Simulation summary

Task: estimate the DFT-r2SCAN result for SrZrO3 [No. 14].
Answer: modulus of rigidity (G) 43 GPa and E-modulus 113 GPa
In experiments on SrZrO3 (perovskite, Pnma), the Young's modulus is 170 GPa.

Q: What does DFT-r2SCAN give for NbFeCoIr [No. 47]?
A: The modulus of rigidity (G) is 99.1 GPa, the E-modulus is 259 GPa, the Poisson coefficient is 0.30, the crystallographic density Dx is 12.3 g/cc, the bulk modulus is 213 GPa and the universal anisotropy index (5G_V/GR + KV/KR − 6) is 0.94.